Computed values

Cu3Ru2ScZn4 (#123) / r2SCAN meta-GGA / conventional cell volume (Z = 1): 135.4 Å³ / volume per atom: 13.54 Å³
GaV3Zr2 (#194) / r2SCAN meta-GGA / unit cell volume (Z = 2): 206.0 Å³
Cd4STe3 (I-42m) / GGA-PBEsol / unit cell volume (16 atoms): 504.5 Å³
Li2MgCdSb2 (P-4m2) / r2SCAN meta-GGA / conventional cell volume (6 atoms): 147.4 Å³
ordered Ta0.5Nb0.5W (#10) / GGA-PBEsol / conventional cell volume (4 atoms): 65.88 Å³
LaIrGa2 (Cmcm) / r2SCAN meta-GGA / unit-cell volume: 326.1 Å³ / number of atoms in the cell: 16 / volume per atom: 20.38 Å³
BaCa2EuOSb2 (#107) / r2SCAN+rVV10 / unit cell volume (14 atoms): 398.7 Å³
Se5Zr (#63) / optB86b-vdW / unit-cell volume (24 atoms): 628.1 Å³
BaHgO2 (#152) / GGA-PBEsol / unit-cell volume (12 atoms): 234.1 Å³
ordered Rb0.5Na0.5SnCl3 (#146) / GGA-PBEsol / cell volume (hexagonal axes, 30 atoms): 922.4 Å³ / volume per atom: 30.75 Å³
thortveitite-type Mg2O7P2 / r2SCAN meta-GGA / cell volume (22 atoms): 234.5 Å³
GeRhTi (#194) / r2SCAN meta-GGA / volume of the conventional unit cell (Z = 2): 87.74 Å³
MoGaSi (P3212) / GGA-PBE / volume of the unit cell: 130.8 Å³ / number of atoms in the cell: 9
In2GaAl4P7 (Imm2) / PET-OMAD-S (machine-learned potential) / unit-cell volume (28 atoms): 607.4 Å³
B19 MoPt / BLYP / cell volume V (4 atoms): 64.56 Å³ / volume per atom: 16.14 Å³
HfN4Sc3 (#221) / MACE-MPA-0 (machine-learned potential) / unit-cell volume (8 atoms): 91.31 Å³
Ag5La (#216) / vdW-DF / unit-cell volume (Z = 4): 534.0 Å³ / volume per atom: 22.25 Å³
Ni9P2Zn (#123) / r2SCAN meta-GGA / unit cell volume: 126.2 Å³ / number of formula units Z: 1
MgS5Sr4 (#139) / GGA-PBEsol / unit cell volume: 502.3 Å³ / number of atoms in the cell: 20 / volume per atom: 25.12 Å³
Ac2GeMgO6 (#225) / r2SCAN meta-GGA / conventional cell volume (40 atoms): 488.8 Å³ / volume per atom: 12.22 Å³
AlCo3SiY (#194) / MACE-MPA-0 (machine-learned potential) / cell volume (Z = 2): 169.6 Å³ / volume per atom: 14.13 Å³
Sc4FeRu3In4 (Imm2) / GGA-PBEsol / unit cell volume (24 atoms): 418.7 Å³ / volume per atom: 17.44 Å³
O5PbW (#107) / CHGNet 0.3.0 (machine-learned potential) / cell volume: 284.3 Å³ / number of atoms in the cell: 14
AcAmN2 (#166) / r2SCAN meta-GGA / conventional cell volume (hexagonal axes): 217.1 Å³ / number of formula units Z: 3
O6SeW (#51) / GGA-PBE / cell volume (Z = 2): 232.3 Å³
GeSi2Sn3 (#44) / GGA-PBE / volume of the conventional unit cell (Z = 2): 343.2 Å³
O2Rb2 (#71) / r2SCAN meta-GGA / unit cell volume (Z = 2): 176.8 Å³
CeF6Hg (#225) / r2SCAN meta-GGA / conventional cell volume (32 atoms): 704.0 Å³
Mn2O4Zn (#70) / PBE+U / cell volume V: 632.8 Å³ / number of atoms in the cell: 56
Ag2BaS4Sn (#23) / HSEsol / volume of the conventional unit cell (Z = 2): 390.6 Å³
Au4Se4BrCl3 (P1) / PET-OMAD-S+D3(BJ) (machine-learned potential) / conventional cell volume (12 atoms): 290.9 Å³
AuGa2 (#225) / SCAN / cell volume (12 atoms): 217.6 Å³